Calculated properties

We ran r2SCAN on La<sub>2</sub>CuTi<sub>3</sub>O<sub>10</sub> (I-4m2, #119) and found that its energy above hull (E<sub>hull</sub>) is 60 meV/atom, its cohesive energy is 6.55 eV per atom and its density is 5.59 g/cm³.